First-principles data

ErMg2 (P63/mmc), (10-10) surface, ending in Er2Mg over 2 Mg by DFT-r2SCAN -> surface relaxation Δz of the outer Er atoms (relative to the slab center, outward positive) -0.25 Å, surface relaxation Δz of the outer Mg atoms (relative to the slab center, outward positive) 0.12 Å
Ta4Nb3 (P6/mmm) by PET-MAD-S 1.6 (machine-learned potential) -> bulk modulus 154 GPa
VMnAs (Amm2) by DFT-r2SCAN -> net magnetic moment μ 0.07 μ_B/atom
Sr3Mn2ZrO9 (P-3m1) by r2SCAN+U -> mh (∥ ab) 2.1 m_e, c-axis hole mass mh,c 2.2 m_e